Calculated properties

Eu3IBrF4 (I4mm, tetragonal) / r²SCAN+rVV10 (remark: the magnetic order is undecided) / magnetic moment per formula unit: 21.00 μB
NiPSe3 (R-3, rhombohedral) / OFR2 (remark: not the ground state) / magnetic moment per formula unit: 1.99 μB
TaMn4As4F (I-4, tetragonal) / r²SCAN+rVV10 / magnetic moment per formula unit: 0.00 μB
Rb3CaV2O8 (C2/m) / DFT-r2SCAN / magnetic moment per formula unit: 0.00 μB
Mg30ZnCrO32 (P4/mmm) / r²SCAN+U (remark: the magnetic order is undecided) / magnetic moment per formula unit: 4.00 μB
K2BeSnS4 (I-42m, tetragonal) / r²SCAN+rVV10 / magnetic moment per formula unit: 0.00 μB
Ho6Ni13Ga3 (R-3m) / DFT-r2SCAN (remark: 4f moments left out; the magnetic order is undecided) / magnetic moment per formula unit: 0.00 μB
Ba2Co3O5 (Immm, orthorhombic) / DFT-PBEsol (remark: another spin order may be lower) / magnetic moment per formula unit: 6.72 μB
Mg3W7N12 (P-31m) / DFT-PBEsol / magnetic moment per formula unit: 0.00 μB
AgPuO(PO4) (C2/c, monoclinic) / r²SCAN+U / magnetic moment per formula unit: 4.0 μB
Na2AgSb2 (C2/m, monoclinic) / r²SCAN+rVV10 / magnetic moment per formula unit: 0.00 μB
La2RuSn2 (C2/m, monoclinic) / DFT-r2SCAN / magnetic moment per formula unit: 0.42 μB
EuCoPdAl9 (P-6m2, hexagonal) / DFT-PBEsol (remark: another spin order may be lower) / magnetic moment per formula unit: 7.21 μB
rock-salt BaS / r²SCAN+rVV10 / magnetic moment per formula unit: 0.00 μB
ScAu2CrO4 (P-3m1) / DFT-r2SCAN (remark: another spin order may be lower) / magnetic moment per formula unit: 2.99 μB
CdZnGeSiAs4 (I-4, tetragonal) / DFT-r2SCAN / magnetic moment per formula unit: 0.00 μB
Tl2BeSiS4 (C2) / DFT-r2SCAN / magnetic moment per formula unit: 0.00 μB
Sc4CoAg3 (P4/mmm, tetragonal) / AM05 / magnetic moment per formula unit: 0.00 μB
Mn2TiO6 (P1) / r²SCAN+rVV10 / magnetic moment per formula unit: 0.00 μB
Nb3C2 (R-3m, rhombohedral) / rev-vdW-DF2 / magnetic moment per formula unit: 0.00 μB
Pb2FeTaO6 (P4/mmm, tetragonal) / DFT (LDA) (remark: not the ground state) / magnetic moment per formula unit: 3.19 μB
CoZr4N5 (I4/m, tetragonal) / LDA (VWN) (remark: not the ground state) / magnetic moment per formula unit: 2.43 μB
K2CuBr4 (P4/mmm) / DFT-PBEsol (remark: doubtful; other calculations of this phase find no net moment) / magnetic moment per formula unit: 0.57 μB
Cu3O4 (C2/m, monoclinic) / r²SCAN+U+rVV10 (remark: the magnetic order is undecided) / magnetic moment per formula unit: 1.00 μB
Ag2MgO4 (I41/amd, tetragonal) / r²SCAN+U / magnetic moment per formula unit: 0.00 μB
Mg4RhPd (P4/nbm, tetragonal) / DFT-r2SCAN / magnetic moment per formula unit: 0.00 μB
Lu2Mo2O7 (I41/a, tetragonal) / r²SCAN+U / magnetic moment per formula unit: 4.00 μB
Rb2TaSbO6 (Fm-3m) / DFT-r2SCAN / magnetic moment per formula unit: 0.00 μB
Pt4CuAl (Cmmm, orthorhombic) / DFT-PBEsol / magnetic moment per formula unit: 0.00 μB
FrCs2Cd3As3 (P-62m, hexagonal) / HSEsol / magnetic moment per formula unit: 0.00 μB
CdBe2Te3 (Cmc21, orthorhombic) / r²SCAN+rVV10 / magnetic moment per formula unit: 0.00 μB
C16H18Cu3N2O18P4 (P-1, triclinic) / r²SCAN+rVV10 / magnetic moment per formula unit: 0.00 μB